Q: What does r²SCAN give for Ti3BiTe (P21/m, #11)?
A: The DOS at E_F with SOC is 0.55 per eV per atom.